Simulation summary

Calculations on Rb$_{3}$Ag(SeO$_{4}$)$_{2}$ (P-3m1) with r2SCAN yield an occupation n_4p per Rb atom of 6.0, a Rb 4p-band center vs. VBM (occupied states) of -8.73 eV, an occupation n_4d per Ag atom of 9.9, an Ag 4d-band center vs. VBM (occupied states) of -0.96 eV, an occupation n_4p per Se atom of 1.4 and a Se 4p-band center vs. VBM (occupied states) of -5.54 eV.